At the DD-RSH-CAM level, N vacancy in MgCN2 (P63/mmc) shows an ε(2−/3−) − E_v of 6.15 eV and an E_c − ε(2−/3−) of 0.46 eV. According to DD-RSH-CAM, a P monovacancy in ordered Ga₀.₅Al₀.₅P (R3m) (site 3a at 0 0 0.62) (remark: further charges may be stable) has an ε(3+/+) − E_v of 0.40 eV, an E_c − ε(3+/+) of 1.97 eV, an ε(+/−) − E_v of 1.33 eV, an E_c − ε(+/−) of 1.04 eV, an ε(−/2−) − E_v of 2.35 eV and an E_c − ε(−/2−) of 0.02 eV. According to HSE, an O-for-As substitution in luzonite Ga₀.₇₅Al₀.₂₅As (P4̄3m) (remark: further charges may be stable) has an ε(+/−) − E_v of 1.20 eV and an E_c − ε(+/−) of 0.46 eV. According to HSE, an Al-for-Zr substitution in zircon (ZrSiO₄) has an ε(+/−) − E_v of 0.99 eV and an E_c − ε(+/−) of 5.45 eV. At the HSE level, Na at an interstitial site in a-HfO₂ (mean over sites) (remark: this method failed its lab check; a learned potential made the glass; the carrier often lies away from the defect) shows an ε(+/0) − E_v of 4.79 eV and an E_c − ε(+/0) of 0.83 eV. At the r2SCAN with HSE06 band edges level, Te vacancy in Sc6TeO12 (R-3) (remark: further charges may be stable) shows an ε(2−/5−) − E_v of 2.72 eV, an E_c − ε(2−/5−) of 2.68 eV, an ε(5−/6−) − E_v of 2.89 eV and an E_c − ε(5−/6−) of 2.51 eV. According to r2SCAN with HSE06 band edges, a Sr monovacancy in P10 Si7 Sr1 (P1) (remark: further charges may be stable) has an ε(−/2−) − E_v of 0.75 eV and an E_c − ε(−/2−) of 0.61 eV. According to r²SCAN, a Li–Zr defect pair (Li_{Ga}–Zr_{Ga}) in beta-gallium sesquioxide (C2/m) has an ε(2+/+) − E_v of -0.31 eV, an ε(+/0) − E_v of 0.14 eV and an ε(0/−) − E_v of 0.48 eV. According to DD-RSH-CAM, the S self-interstitial in alpha-silver antimony disulfide (C2/c) (remark: further charges may be stable) has an ε(2+/0) − E_v of 0.38 eV, an E_c − ε(2+/0) of 1.94 eV, an ε(0/2−) − E_v of 1.76 eV and an E_c − ε(0/2−) of 0.56 eV. At the HSE level, Co at an interstitial site in diamond cubic elemental silicon (Fd3̄m) shows an ε(+/0) − E_v of 1.09 eV and an E_c − ε(+/0) of 0.05 eV. In the lab, Si (Fd-3m) shows a defect level above the valence band of 0.31 eV (for Co, donor, assigned to interstitial Co, site assignment unconfirmed). According to r²SCAN, a B–Ga defect pair (B_{Al}–Ga_{Al}) in wurtzite aluminium nitride (P6₃mc) has an ε(+/0) − E_v of 0.05 eV. According to HSE, S on C's site next to S on C's site in 4H-SiC (P63mc) (remark: S_C–S_C(+4) may not be converged) has an ε(4+/3+) − E_v of 1.62 eV and an E_c − ε(4+/3+) of 1.52 eV.